Calculated properties

## monoclinic HfO2 (space group P21/c), Au on Hf's site
r²SCAN with HSE06 band edges results
double acceptor level (1−/2−) above Ev: 3.26 eV
double acceptor level (1−/2−) below Ec: 2.43 eV
triple acceptor level (2−/3−) above Ev: 3.77 eV
triple acceptor level (2−/3−) below Ec: 1.92 eV

## orthorhombic Rh₂MgB (space group #51)
r2SCAN results
Rh–B nearest-neighbor distance: 2.06 angstrom
Mg–Rh nearest-neighbor distance: 2.74 angstrom

## cubic Sm₆₃Fr (space group #225)
PBEsol results
remark: 4f moments left out
magnetic moment: 0.00 μB per atom

## monoclinic InCuTeS (space group #9)
PBEsol results
volume per atom: 24.7 Å³ per atom